1. BaCu3Si (space group R3m): PBEsol cell volume (hexagonal axes) 283.2 Å³, number of formula units Z 3, volume per atom 18.88 Å³
2. rhombohedral Hf3ZrCl8 (space group R3m, rhombohedral): optB88-vdW volume of the conventional unit cell (hexagonal axes) 755.7 Å³, number of formula units Z 3
3. Ti2SiN (space group R-3m): PBEsol unit cell volume (hexagonal axes, 12 atoms) 147.3 Å³
4. hexagonal Pd5Zn (space group P-62m, hexagonal): PET-MAD-S 1.6 (machine-learned potential) conventional cell volume (6 atoms) 87.93 Å³